compound  method  remark  result
ZnSe(110) (F-43m)/GaAs(110) (F-43m)  r²SCAN+rVV10  -  work of separation 1.34 J/m²; shortest distance across 2.41 Å; interface dipole -0.0188 eV
BaNb₇O₉(001) (P4/mmm)/ScS(100) (Fm-3m)  r²SCAN+rVV10  -  work of separation 1.23 J/m²; shortest distance across 2.16 Å; contact potential 0.13 eV
LuIr₂(110) (Fd-3m)/NbN(10-10) (P-6m2)  r²SCAN+rVV10  -  work of separation 3.00 J/m²; shortest distance across 2.02 Å; contact potential -0.809 eV
Cu₆Sn₅(001) (C2/c)/SrSiO₃(11-1) (C2/c)  r²SCAN+rVV10  this method failed a lab check: work of separation  work of separation 0.771 J/m²
SrCN₂(01-12) (R-3m)/TiO₂(112) (I4₁/amd)  r²SCAN+rVV10  -  work of separation 0.75 J/m²; shortest distance across 2.05 Å; interface dipole -2.17 eV
Pm-3m KMgF3(110) on Pm-3m ScF3(110), fit 2  r²SCAN+rVV10  -  work of separation 1.82 J/m²; shortest distance across 2.00 Å; interface dipole -1.45 eV
HfO₂(10-1) (P2₁/c)/BeSiN₂(010) (Pna2₁)  r²SCAN+rVV10  -  work of separation 2.34 J/m²; shortest distance across 1.58 Å; interface dipole -1.49 eV
P63/mmc Ti3Al(0001) on P6/mmm LaGa2(0001)  r²SCAN+rVV10  -  work of separation 3.30 J/m²; shortest distance across 2.57 Å; contact potential 0.0412 eV
BaSiF₆(10-10) (R-3m)/ScTaO₄(010) (P2/c)  r²SCAN+rVV10  -  work of separation 0.681 J/m²; shortest distance across 2.24 Å; interface dipole -0.181 eV
ScAlO₃(001) (Pnma)/InAs(110) (F-43m)  r²SCAN+rVV10  -  work of separation 0.75 J/m²; shortest distance across 2.15 Å; interface dipole -0.32 eV
LaCuOSe(101) (P4/nmm)/Lu₂SiO₅(11-1) (C2/c)  r²SCAN+rVV10  -  work of separation 1.32 J/m²; shortest distance across 2.12 Å; interface dipole -0.24 eV
Rb₂Se₃(110) (Cmc2₁)/La₃TaO₇(110) (Cmcm)  r²SCAN+rVV10  -  work of separation 0.645 J/m²; shortest distance across 2.68 Å; interface dipole -0.484 eV